Crystal & Space group & System & Theory & Remark & Result \\
\hline
InCrFCl$_{2}$ & P4/mmm, tetragonal & spins 120° spiral & HSE & - & net magnetic moment 0.00 μB per atom \\
Zr2Ni2Cu & P4/mbm & - & r²SCAN & - & mean Bader charge (Zr) 1.53 e; mean Bader charge (Ni) -1.21 e; mean Bader charge (Cu) -0.63 e \\
LaVGe$_{3}$ & P6$_{3}$/mmc, hexagonal & - & r2SCAN+rVV10 & - & largest atomic moment 1.53 μB; magnetisation 0.00 T; size of the spin polarisation at Fermi level 0.00 %; lead of parallel spins over the best other order -129 meV per magnetic atom \\
Y$_{5}$Rh$_{2}$Ag & I4/mcm, tetragonal & - & r²SCAN & - & electrons per atom (filled shells, Y 4d) 2.0; band centre from the Fermi level (filled shells, Y 4d) -1.85 eV; electrons per atom (filled shells, Rh 4d) 8.4; band centre from the Fermi level (filled shells, Rh 4d) -2.64 eV; electrons per atom (filled shells, Ag 4d) 9.7; band centre from the Fermi level (filled shells, Ag 4d) -5.09 eV \\
CsReCl$_{6}$(11-20) slab & R-3, rhombohedral & 14.0 Å film & HSE & - & surface ionization energy 7.27 eV \\
Ba4CeMn3O12 & R-3m & at 300 K & r2SCAN+U & - & frequency below which heat is carried (50%) 65 cm-1; frequency below which heat is carried (90%) 273 cm-1 \\
YPaSe4 & C2/m & - & r2SCAN+rVV10 & - & energy above hull 25 meV/atom; cohesive energy 5.43 eV/atom; density 5.84 g/cm³; formation energy with spin-orbit coupling -1.779 eV/atom \\
P-3m1 Sb2Te(0001) on C2/m In2Ge2O7(010) & - & - & r2SCAN+rVV10 & this method failed a lab check: work of separation & work of separation 0.62 J/m² \\